{"compound": "Dy₃BeCrS₇", "space_group": "P6₃", "method": "DFT (r2SCAN)", "largest sphere-integrated spin magnetic moment (4f moments omitted) [μB]": 2.62, "avg. spin splitting (VBM − 1 eV to VBM) [eV]": 0.016, "mean spin splitting ⟨ΔE_s⟩ of the empty bands (lowest 1 eV) [eV]": 0.019, "E(best non-AM order) − E(best AM order) [meV per magnetic atom]": 0.0}